Simulation summary

Fe2Pd8Bi (C2/m) by r2SCAN => plasma frequency 3.64 eV, rms Fermi velocity 3.85 ×10⁵ m/s, resistivity times mean free path 17.0 ×10⁻¹⁶ Ω m², lowest plasma frequency 3.33 eV, highest plasma frequency 4.08 eV, resistivity times mean free path along best axis 14.7 ×10⁻¹⁶ Ω m²
AsCCrNa2O7 (P2_1/m, #11) by r2SCAN+U => quadrupole coupling size (Cr) 2.35 MHz, highest NQR line (Cr) 1.18 MHz, field gradient Vzz (C) 2.90 ×10²¹ V/m², field gradient's asymmetry (C) 0.40, field gradient Vzz (As) -2.48 ×10²¹ V/m², field gradient's asymmetry (As) 0.15